Computed values

We ran r2SCAN on TiNbC2 (No. 123) and found that its density is 6.374 g/cm³, its average nearest-neighbour interatomic distance is 2.203 Å, its lattice constant a is 3.121 Å, its c lattice constant is 4.406 Å and its mean Nb-site bond distance (CN = 6) is 2.206 Å.

We ran r2SCAN on TiMo2 (P-3m1) and found that its density is 8.47 g/cm³, its E_compound − E_competing phases is 51 meV/atom, its E_coh is 5.41 eV atom⁻¹ and its density of states at the Fermi level is 1.00 per eV per atom.